According to DFT (r2SCAN), MgZrSn (Pnma, orthorhombic) has a reflectivity for light of wavelength 450 nm of 51 %, a reflectivity for light of wavelength 550 nm of 47 %, a reflectivity for light of wavelength 633 nm of 48 % and a reflectivity for light of wavelength 650 nm of 48 %.
At the DFT (r2SCAN) level, NiPdZn6 (P4/mmm, tetragonal) shows a reflectivity for light of wavelength 450 nm of 58 %, a reflectivity for light of wavelength 550 nm of 52 %, a reflectivity for light of wavelength 633 nm of 49 % and a reflectivity for light of wavelength 650 nm of 50 %.
According to DFT (r2SCAN), Mg5In4Al (P4/mmm, tetragonal) has a reflectivity for light of wavelength 450 nm of 87 %, a reflectivity for light of wavelength 550 nm of 81 %, a reflectivity for light of wavelength 633 nm of 70 % and a reflectivity for light of wavelength 650 nm of 68 %.
At the DFT (r2SCAN) level, Ti3Rh4In (Pmma, orthorhombic) shows a reflectivity for light of wavelength 450 nm of 52 %, a reflectivity for light of wavelength 550 nm of 48 %, a reflectivity for light of wavelength 633 nm of 45 % and a reflectivity for light of wavelength 650 nm of 45 %.
At the DFT (r2SCAN) level, Nb2Rh3Pd3 (Pmmm, orthorhombic) shows a reflectivity for light of wavelength 450 nm of 65 %, a reflectivity for light of wavelength 550 nm of 63 %, a reflectivity for light of wavelength 633 nm of 64 % and a reflectivity for light of wavelength 650 nm of 64 %.
According to DFT (r2SCAN), Ce3Ni2B2N3 (I4/mmm) has a reflectivity for light of wavelength 450 nm of 38 %, a reflectivity for light of wavelength 550 nm of 41 %, a reflectivity for light of wavelength 633 nm of 39 % and a reflectivity for light of wavelength 650 nm of 40 %.
At the DFT (r2SCAN) level, HfPd5Ag2 (I4/mmm, tetragonal) shows a reflectivity for light of wavelength 450 nm of 63 %, a reflectivity for light of wavelength 550 nm of 59 %, a reflectivity for light of wavelength 633 nm of 57 % and a reflectivity for light of wavelength 650 nm of 57 %.
According to DFT (r2SCAN), La2ON (P-3m1) has a reflectivity for light of wavelength 450 nm of 19 %, a reflectivity for light of wavelength 550 nm of 20 %, a reflectivity for light of wavelength 633 nm of 22 % and a reflectivity for light of wavelength 650 nm of 23 %.
At the DFT (r2SCAN) level, YMn3Ni2 (Cmmm, orthorhombic) shows a reflectivity for light of wavelength 450 nm of 51 %, a reflectivity for light of wavelength 550 nm of 54 %, a reflectivity for light of wavelength 633 nm of 56 % and a reflectivity for light of wavelength 650 nm of 56 %.
At the DFT (r2SCAN) level, LaY2Si4 (Immm, orthorhombic) shows a reflectivity for light of wavelength 450 nm of 39 %, a reflectivity for light of wavelength 550 nm of 48 %, a reflectivity for light of wavelength 633 nm of 52 % and a reflectivity for light of wavelength 650 nm of 53 %.
According to DFT (r2SCAN), Mg5Rh2Zn5 (C2/m, monoclinic) has a reflectivity for light of wavelength 450 nm of 57 %, a reflectivity for light of wavelength 550 nm of 65 %, a reflectivity for light of wavelength 633 nm of 61 % and a reflectivity for light of wavelength 650 nm of 59 %.
According to DFT (r2SCAN), Mg8Sn (I4/mmm, tetragonal) has a reflectivity for light of wavelength 450 nm of 86 %, a reflectivity for light of wavelength 550 nm of 85 %, a reflectivity for light of wavelength 633 nm of 84 % and a reflectivity for light of wavelength 650 nm of 85 %.